{"compound": "niobium (Nb)", "space_group": "Im-3m, no. 229", "method": "HSE06 hybrid DFT", "unit cell volume (2 atoms) [Å³]": 35.82, "volume per atom [Å³]": 17.91}
{"compound": "ZnZr", "space_group": "Pm-3m, no. 221", "method": "optB88-vdW", "unit cell volume [Å³]": 37.46, "number of atoms in the cell": 2}
{"compound": "CuSrSeF", "space_group": "P4/nmm, no. 129", "method": "r2SCAN meta-GGA", "unit cell volume (Z = 2) [Å³]": 145.1, "volume per atom [Å³]": 18.14}
{"compound": "BiHfSr2O6", "space_group": "C2/m, no. 12", "method": "r2SCAN meta-GGA", "unit cell volume [Å³]": 292.9, "number of atoms in the cell": 20, "volume per atom [Å³]": 14.65}